Computed values

Formula & Space group & Method & Result \\
\hline
VCo$_{47}$Ga$_{16}$ & #42 & r2SCAN & magnetic moment per formula unit 78.44 μB \\
dolomite-type MgSn(BO$_{3}$)$_{2}$ & - & r2SCAN & magnetic moment 0.00 μB per formula unit \\
Li$_{2}$MgPb$_{3}$ & #123 & PBEsol & total spin moment 0.00 μB per formula unit \\
TaFeRh$_{6}$ & #123 & HSE06 & total magnetic moment 4.20 μB/formula unit \\